Calculated properties

Si<sub>0.63</sub>B<sub>0.19</sub>P<sub>0.1</sub>La<sub>0.08</sub>O<sub>1.92</sub> glass / r²SCAN+rVV10 (remark: a learned potential made the glass) / ε<sub>∞</sub>: 2.30 / static permittivity ε<sub>s</sub>: 4.68